HSE gives tetragonal AgGaSi₂As₄ [I-4, #82] a calculated bandgap energy of 0.90 eV.
HSE predicts that CsYTe3O8 [R-3] has an E_form of -1.71 eV/atom.
In experiments on YC2 (CaC2 type, I4/mmm), the density is 4.528 g/cm³. r²SCAN gives orthorhombic yttrium dicarbide (YC₂) [Cmmm, #65] (remark: doubtful: the cells may differ in a second way, such as a distortion that only some of them made, so their differences needn't come from the stated change) a calculated density of 5.673 g/cc, an average nearest-neighbour interatomic distance of 1.884 Å and an average distance d_avg from C to the 3 nearest atoms of 1.884 Å.
r²SCAN gives tetragonal Sr₁₀MnRu₄O₂₀ [I4/mmm, #139] a calculated density of 5.79 g/cc, a signed distance to the hull of all other phases (positive above) of 5 meV per atom, a cohesive energy of the solid of 5.38 eV/atom and an electronic DOS g(EF) of 0.20 per eV per atom.
r2SCAN with HSE06 band edges gives La on Sr's site in Sr2GeO4 [P21/c] (site 4e at 0.02 0.0 0.3, in the growth that favours it most) an E_f(q = +1, EF = E_VBM) of -3.30 eV and an E_f(q = -1, EF = E_VBM) of 6.00 eV.
r2SCAN+rVV10 predicts that RbK2OBr [P4/mmm] has an E_hull of 31 meV per atom, a cohesive energy of the solid of 2.90 eV/atom and a calculated density of 2.98 g/cc.
r²SCAN gives tetragonal RhPtSn₄ [P4/mmm, #123] a plasma frequency ωp of 5.49 eV, an RMS Fermi velocity of 9.55 ×10⁵ m/s, an electrical resistivity times electron MFP of 16.6 ×10⁻¹⁶ Ω m², a smallest intraband plasma frequency of 5.29 eV, a Drude plasma energy (maximum over directions) of 5.60 eV and a best-axis ρλ of 16.2 ×10⁻¹⁶ Ω m².
r²SCAN gives α-aluminum trihydride (300 K) a lattice thermal conductivity κL in the a direction of 87 W/(m·K), a κL,b of 87 W/(m·K) and a κph ∥ c of 140 W/(m·K).
r²SCAN gives rhombohedral Nb₂V₃Mo₂ [R-3m, #166] an elastic modulus c11 of 257 GPa, an elastic modulus c12 of 153 GPa, an elastic modulus c13 of 151 GPa, an elastic modulus c33 of 248 GPa, an elastic modulus c44 of 79.8 GPa and an elastic modulus c14 of -26.8 GPa.
r²SCAN gives tetragonal CaNiIrSi₂ [I-4m2, #119] a Fermi-level density of states g(EF) in the presence of SOC of 0.43 per eV per atom and an atomisation energy per atom including spin-orbit effects of 5.28 eV/atom.
r²SCAN gives Ta-vacancy-assisted migration of Ta-site Cu in rock-salt tantalum(IV) carbide [Fm-3m, #225] a migration energy (Em) for three-dimensional transport of 4.06 eV and a max. ETS over solute jumps of 0.22 eV.
r²SCAN predicts that CrPd5S [P4/mmm] has a calculated bandgap energy of 0.00 eV.
r2SCAN + spin-orbit coupling predicts that tetragonal V₂FeNiIr₂Al₂ [P-4m2, #115] has a MAE density of 0.78 MJ/m³, a magnetocrystalline energy of 0.13 meV per magnetic atom, a hardness parameter κ of 4.86 and a spin-only saturation magnetization μ₀M_s of 0.20 T.
r²SCAN predicts that monoclinic CoSi₃P₃ [P2₁, #4] has an electron band mass of 0.81 m0.
HSE06 + spin-orbit coupling gives monoclinic lanthanum diarsenide (LaAs₂) [P2₁/c, #14] an undoped Seebeck coefficient along the third-best conducting direction at room temperature of -376 uV/K, an undoped Seebeck coefficient along the third-best conducting direction at 600 K of -214 uV/K and an undoped Seebeck coefficient along the third-best conducting direction at 900 K of -136 uV/K.
PBEsol+U predicts that FeNiF6 [R-3] has a DOS near EF (about ±0.2 eV) of 0.276 states/eV per atom, a degree of spin polarisation around EF of 99.94 % and a maximum site-projected spin moment of 4.287 μB.
r²SCAN gives rhombohedral Ta₂Mo₅ [R-3m, #166] an E_form of -0.15 eV/atom.
GFN1-xTB (tight binding) predicts that rhombohedral ordered PbSe₀.₈Te₀.₂ [R-3m, #166] (pressurized to 2 GPa) has a lowest zone-centre optic mode frequency (negative when imaginary) of -37.39 cm^-1.
r2SCAN+rVV10 predicts that HgMn3Se3Te [P3m1] (remark: not the ground state) has a magnetic moment of 1.88 μB/atom.
HSE predicts that CoV3(PO4)6 [P1] has a calculated min. direct gap of 2.55 eV.
r²SCAN gives columbite-type MgV2O6 [Pbcn] (at 600 K) a lattice thermal conductivity κL in the a direction of 2.7 W/(m·K), a κL,b of 2.3 W/(m·K) and a κph ∥ c of 4.2 W/(m·K).
r2SCAN + spin-orbit coupling predicts that monoclinic MnGe₂F₆ [C2/c, #15] has a MAE density of 0.048 MJ/m³, a magnetocrystalline energy of 0.040 meV per magnetic atom and a spin-only saturation magnetization μ₀M_s of 0.43 T.
r2SCAN + spin-orbit coupling gives tetragonal Ag₂CuVTe₄ [P-42m, #111] (remark: The undoped crystal's own electrons and holes change the coefficient by 10 μV/K or more up to 10¹⁸ per cm³ at 600 K and up to 10¹⁹ at 900 K, and the second set's often at heavier doping and lower temperature too. Those values hang on the gap, and on giving electrons and holes the same relaxation time. r2SCAN usually makes a gap too narrow) a thermopower S (undoped, a direction, 300 K) of 789 uV/K, a thermopower S (undoped, a direction, 600 K) of 438 uV/K, a thermopower S (undoped, a direction, 900 K) of 313 uV/K, a Seebeck coefficient Sc of the undoped material at room temperature of 68 uV/K, a Seebeck coefficient Sc of the undoped material at 600 K of 129 uV/K and a Seebeck coefficient Sc of the undoped material at 900 K of 167 uV/K.
r²SCAN predicts that tetragonal MgNi₁₅Sn₄ [P4/mmm, #123] has a magnetic moment of 0.12 μB/atom.